| compound | symmetry | functional | calculated VBM–CBM gap [eV] |
|---|---|---|---|
| NiTeBr | No. 12 | PBEsol+DMFT | 0.00 |